Formula  Symmetry  Method  Remark  Result
Fe₄Pd₅  I4/mmm, no. 139  r²SCAN  -  total magnetic moment 14.38 μB/formula unit
Y₅PtCu₂  I4/mcm, no. 140  r²SCAN  -  total spin moment 1.64 μB/formula unit
NiPbF₆  R-3, no. 148  r2SCAN0  other calculations of this phase find no net moment  magnetic moment 2.0 μB/formula unit
VNbO4  I41/a  PBEsol+U  -  total magnetic moment 2.00 μB/formula unit
ZrPtGe  Pnma, no. 62  r2SCAN+D4  -  magnetic moment 0.00 μB/formula unit
CoRh₂Ir  I-4m2, no. 119  GGA-PBEsol  -  total magnetic moment 1.93 μB per formula unit
NaVSi₂O₆  C2/c, no. 15  revPBE  in its own antiferromagnetic order  total magnetic moment 0.00 μB per formula unit
IrRhCoCu  P3m1, no. 156  r²SCAN  another spin order may be lower  total magnetization 3.20 μB per formula unit
Fe2CoGa  F-43m  PBE0  in its own antiferromagnetic order  magnetic moment 0.00 μB per formula unit
Gd₆Ir₇Al₁₆  Fm-3m, no. 225  PBE+U  another spin order may be lower  magnetic moment per formula unit 43.88 μB
Li4Cr3O8  C2  r2SCAN+U  -  net magnetic moment 6.0 μB/formula unit
ZnGaSiAs₃  Cm, no. 8  r2SCAN+rVV10  -  total magnetic moment 0.00 μB per formula unit
PtPbSb  P2/m, no. 10  r²SCAN  -  magnetic moment per formula unit 0.00 μB
Co3PdO6  P2/m  r²SCAN  -  total spin moment 1.0 μB/formula unit
GdOs₂AlC  Cmcm, no. 63  PBE+U  another spin order may be lower  magnetic moment 7.20 μB per formula unit
SrPbO₂F₂  P-4m2, no. 115  r²SCAN  -  total magnetic moment per formula unit 0.00 μB
ScPt4Al  I4/mmm  r²SCAN  -  net moment 0.00 μB/formula unit
Cs₂BeMn₂Se₄  P4₂/nnm, no. 134  r²SCAN  -  net magnetisation per formula unit 0.00 μB
CaMgN₂  R-3m, no. 166  r²SCAN  -  magnetic moment per formula unit 0.00 μB
YHf₂Co₃  P4/mmm, no. 123  MS2  doubtful  net magnetic moment 2.42 μB per formula unit
Mn₅Fe₂Pt₃  P4/mmm, no. 123  optB88-vdW  another spin order may be lower  net moment 18.17 μB/formula unit
Ti₆AuIn  Pm-3, no. 200  GGA-PBEsol  -  total spin moment per formula unit 0.00 μB
CrCuSeTe  P3m1, no. 156  DFT-LDA  -  magnetic moment 3.04 μB per formula unit
K3BaNb2Mo2O12  Fdd2  GGA-PBEsol  -  magnetic moment 0.00 μB per formula unit